VS2 [P-3m1]; r2SCAN+rVV10; theoretical layer band gap: 0.10 eV; theoretical layer least direct gap within one spin: 0.41 eV
BaIr$_{2}$F$_{12}$ [#2]; HSE; theoretical layer band gap: 2.04 eV
BiTeSe [#12]; HSE; theoretical layer band gap: 1.45 eV
Ge$_{2}$MoF$_{8}$ [#2]; HSE; theoretical layer band gap: 2.42 eV
BiGa$_{2}$AlSe$_{6}$ [#15]; HSE; theoretical layer band gap: 2.35 eV
HfTeSe$_{4}$ [#12]; HSE; theoretical layer band gap: 1.50 eV
ThH2I2 [R-3m]; HSE; theoretical layer band gap: 3.08 eV